Computed values

tetragonal PtMn7 (No. 123) by SevenNet-0 (machine-learned potential) (remark: not the ground state) => single-crystal elastic constant C44 82.11 GPa, Poisson's ratio (Hill) 0.375, aggregate compressional wave velocity VP 4.722 km/s, transverse wave speed cT in a polycrystalline solid 2.112 km/s, θD from elastic constants 315.6 K
NiCu6Ga (I4/mmm) by DFT (r2SCAN) => ωp 6.98 eV, Fermi velocity vF (rms) 7.84 ×10⁵ m/s, interconnect figure of merit ρλ 8.30 ×10⁻¹⁶ Ω m², ωp,min 6.09 eV, plasma frequency along the direction where it is highest 7.38 eV, ρλ product along the best axis 7.64 ×10⁻¹⁶ Ω m²
triclinic Ti5Fe7O18 (No. 1) by r²SCAN+U shifted to the HSE06 gap => n at 589 nm along the indicatrix axis 42° from the crystallographic c axis 2.36, n (λ = 589 nm, E at 42° to a) 2.49, index of refraction at 49° to the b-axis for a wavelength of 589 nm 2.57
triclinic C16H11Cl4CsO6 (No. 2) by r²SCAN+rVV10 => energy of exfoliation 9.8 meV/Å^2, E_exfoliation 9 meV atom⁻¹, ionization potential (IP) of the isolated layer 6.07 eV, monolayer EA 2.35 eV
monoclinic VCaSi2O6 (No. 15) by hybrid DFT (HSE06) => high-frequency dielectric constant 3.07, optical refractive index 1.75, birefringence magnitude 0.044, sub-gap reflectivity R 0.075, clamped-ion polarisability 11.0 Å³ per formula unit
orthorhombic Y2BaTe4 (No. 62), fluorine-on-tellurium substitution, site 4c at 0.37 0.25 0.53 by r²SCAN+rVV10 with HSE06 band edges => transition level ε(+1/0) measured from the VBM 1.38 eV, transition level ε(+1/0) measured down from the CBM 0.03 eV
skutterudite cobalt triantimonide by B3LYP => B0 77 GPa; vs experimental value: bulk modulus 90 GPa (skutterudite)
tetragonal SrBa2Sb2 (No. 127) by r²SCAN+rVV10 => 450 nm reflectance 39 %, 550 nm reflectance 36 %, 633 nm reflectance 34 %, 650 nm reflectance 32 %
trigonal VTiLaO6 (No. 143) by DFT (r2SCAN) => energy separation ΔE to the next valence band 0.12 eV
rhombohedral GeTa3P6O24 (No. 146) by DFT (r2SCAN) => magnetization M 0.03 μB/atom
orthorhombic Al4CoNd (No. 51) by DFT (r2SCAN) => ⟨q_Bader⟩(Nd) 1.26 e, ⟨q_Bader⟩(Co) -4.27 e, ⟨q_Bader⟩(Al) 0.75 e
orthorhombic NiSi(011)/monoclinic NbSb2(001), coincidence cell 3 by r²SCAN+rVV10 => ideal work of separation 2.81 J m-2, shortest interfacial contact distance 2.48 Å, contact potential Vc 1.05 eV